Calculated properties

V7CH3Se14 (P3) by r2SCAN+rVV10 (remark: the magnetic order is undecided) -> net moment 8.43 μB per formula unit
MnSe₂ (Pnma) by LAK -> total spin moment 0.00 μB/formula unit
WCrSi2C4 (P3m1) by HISS (remark: another spin order may be lower) -> magnetic moment per formula unit 2.51 μB
PdFeTe₂Se₂ (P2/m) by r2SCAN meta-GGA (remark: another spin order may be lower) -> magnetic moment 1.20 μB/formula unit